First-principles data

With r²SCAN, we obtain for BaNbRuAs2 (No. 119) an elastic constant (C11) of 128 GPa, an elastic constant (C12) of 78.2 GPa, an elastic constant (C13) of 60.8 GPa, an elastic constant (C33) of 106 GPa, an elastic constant (C44) of 21.4 GPa and an elastic constant (C66) of 29.9 GPa. With r2SCAN+U, we obtain for MnGa2AsO8 (No. 65) an electrons per atom (filled shells, Mn 3d) of 4.7, a band centre from the Fermi level (filled shells, Mn 3d) of -3.93 eV, an electrons per atom (filled shells, Ga 4s) of 0.5, a band centre from the Fermi level (filled shells, Ga 4s) of -5.96 eV, an electrons per atom (filled shells, Ga 4p) of 0.7 and a band centre from the Fermi level (filled shells, Ga 4p) of -3.99 eV. With r2SCAN+rVV10, we obtain for a film of fcc Al (110) on orthorhombic PbBi2S4 (001), lattice match 3 (remark: this method failed a lab check: work of separation) a work of separation of 1.14 J/m². Calculations on Sc5Ru4Rh (No. 123) with r²SCAN yield a states at the Fermi level per eV per atom of its element (Sc 3d) of 0.40, a states at the Fermi level per eV per atom of its element (Ru 4d) of 0.57 and a states at the Fermi level per eV per atom of its element (Rh 4d) of 0.27.